DFT results

Crystal	Space group	Case	Theory	Result
CuMn₅Se₈	F4̄3m	-	HSE06 hybrid DFT	calculated band gap 0.0 eV
SrTi(PO4)2	C2/c	(311) surface	r2SCAN+rVV10	surface semilocal electron affinity 5.01 eV; surface semilocal ionisation energy 8.25 eV
Ba2CaIn2O6	I4/mmm	-	HSE06 hybrid DFT	electronic permittivity 3.88; refractive index 1.97; birefringence 0.056; reflectance below the gap 0.106; electronic polarisability 20.5 Å³ per formula unit
rock-salt LaAs	Fm3̄m	-	r2SCAN+rVV10	interband ε2 (0.5 eV) 8.9; interband ε2 (0.75 eV) 10; interband ε2 (1 eV) 9.3; interband ε2 (1.25 eV) 8.7; interband ε2 (1.5 eV) 8.5; interband ε2 (2 eV) 8.4
CsAgCu₂I₄	I222	-	r2SCAN+rVV10	mean electron mass 0.42 electron masses
AgAlSnS₄	I4̄	-	r2SCAN+D3(BJ)-ATM+SOC	calculated smallest direct gap 2.208 eV
AlCr₂TiN₄	R3̄m	-	r2SCAN meta-GGA	energy of formation -1.2 eV per atom
HfZrMoGa	P4mm	-	DFT (PBEsol)	energy of formation -0.4 eV per atom